crystal & space group & functional & bulk modulus [GPa] \\
\hline
Ta₃GeC & No. 63 & r2SCAN & 243 \\
Mn₃SiC & No. 63 & r2SCAN & 187 \\
Al₂Se₂S & No. 12 & r²SCAN+rVV10 & 33 \\
Pd₄TiSc₂SbTe₃ & No. 111 & r2SCAN & 88 \\
CrB-type NiB & - & r2SCAN & 278 \\
ScO & No. 59 & r2SCAN & 135 \\
Ga₂Y₆S & No. 14 & r2SCAN & 59 \\
InZnF₆ & No. 148 & r2SCAN & 27 \\